[r2SCAN+rVV10] ErS6Sb2Tl3 (C2/m, no. 12): average Tl Bader charge = 0.60 e, average Er Bader charge = 1.94 e, average Sb Bader charge = 1.30 e, average S Bader charge = -1.05 e
[r2SCAN meta-GGA] Au2Hf3In3 (P-62m, no. 189): average Hf Bader charge = 1.42 e, average Au Bader charge = -1.60 e, average In Bader charge = -0.35 e
[r2SCAN+rVV10] K2PbTe4Zr (P2/m, no. 10): average K Bader charge = 0.79 e, average Pb Bader charge = 0.77 e, average Zr Bader charge = 1.85 e, average Te Bader charge = -1.05 e
[r2SCAN meta-GGA] CaCu6Sn6 (Immm, no. 71): average Ca Bader charge = 1.31 e, average Cu Bader charge = -0.13 e, average Sn Bader charge = -0.09 e
[r2SCAN+U] silver hollandite (AgMn4O8): average Ag Bader charge = 0.72 e, average Mn Bader charge = 1.98 e, average O Bader charge = -1.08 e
[r2SCAN meta-GGA] Ni4PdCu (C2/m): average Ni Bader charge = 0.08 e, average Pd Bader charge = -0.39 e, average Cu Bader charge = 0.08 e
[r2SCAN+rVV10] C4H16Cl6N2Sn (Pnnm, no. 58): average N Bader charge = -1.10 e, average H Bader charge = 0.17 e, average Sn Bader charge = 2.14 e, average C Bader charge = 0.27 e, average Cl Bader charge = -0.64 e
[r2SCAN meta-GGA] CrCu5Pd6 (Cmmm, no. 65): average Cr Bader charge = 1.02 e, average Pd Bader charge = -0.36 e, average Cu Bader charge = 0.22 e
[r2SCAN meta-GGA] CuHfMgNi (F-43m, no. 216): average Mg Bader charge = 1.57 e, average Hf Bader charge = 1.38 e, average Ni Bader charge = -1.60 e, average Cu Bader charge = -1.35 e
[r2SCAN meta-GGA] Sc3Te2Se (C2/m): average Sc Bader charge = 1.52 e, average Te Bader charge = -1.40 e, average Se Bader charge = -1.76 e
[r2SCAN meta-GGA] AlLaPd6 (P4/mmm, no. 123): average La Bader charge = 1.47 e, average Pd Bader charge = -0.52 e, average Al Bader charge = 1.68 e
[r2SCAN meta-GGA] calcium thioaluminate (CaAl2S4) (Fddd, no. 70): average Ca Bader charge = 1.59 e, average Al Bader charge = 2.35 e, average S Bader charge = -1.57 e
[r2SCAN+rVV10] ORbTl (C2/m, no. 12): average Rb Bader charge = 0.78 e, average Tl Bader charge = 0.46 e, average O Bader charge = -1.24 e
[r2SCAN meta-GGA] AgCr2O8Y (I-4, no. 82): average Ag Bader charge = 0.89 e, average Y Bader charge = 2.35 e, average Cr Bader charge = 2.21 e, average O Bader charge = -0.96 e
[r2SCAN meta-GGA] O6PSc (P21/c, no. 14): average Sc Bader charge = 2.17 e, average P Bader charge = 3.92 e, average O Bader charge = -1.02 e
[r2SCAN meta-GGA] Mg2Sr (Fd-3m, no. 227): average Sr Bader charge = 1.18 e, average Mg Bader charge = -0.59 e
[r2SCAN meta-GGA] Ag2CuIn3La3 (P-62m, no. 189): average La Bader charge = 1.39 e, average Cu Bader charge = -0.66 e, average Ag Bader charge = -1.09 e, average In Bader charge = -0.44 e
[r2SCAN meta-GGA] Mn4TaV (F-43m, no. 216): average Ta Bader charge = 0.66 e, average V Bader charge = 0.83 e, average Mn Bader charge = -0.37 e
[r2SCAN meta-GGA] La2Ru4Ge3P (P4mm): average La Bader charge = 1.59 e, average Ru Bader charge = -0.50 e, average Ge Bader charge = -0.20 e, average P Bader charge = -0.59 e
[r2SCAN meta-GGA] EuGa4Na (P-6m2, no. 187): average Na Bader charge = 0.80 e, average Eu Bader charge = 1.24 e, average Ga Bader charge = -0.51 e
[r2SCAN meta-GGA] FHoO3Se (P21/c, no. 14): average Ho Bader charge = 2.32 e, average Se Bader charge = 2.12 e, average O Bader charge = -1.21 e, average F Bader charge = -0.80 e
[r2SCAN meta-GGA] Ca6OSi2 (P21/c, no. 14): average Ca Bader charge = 1.29 e, average Si Bader charge = -2.60 e, average O Bader charge = -1.57 e
[r2SCAN meta-GGA] CaAgAu2Al2 (P-3m1): average Ca Bader charge = 1.46 e, average Ag Bader charge = -0.32 e, average Au Bader charge = -2.14 e, average Al Bader charge = 1.57 e
[r2SCAN meta-GGA] Pd5CuP (P4/mmm): average Pd Bader charge = -0.09 e, average Cu Bader charge = 0.30 e, average P Bader charge = 0.13 e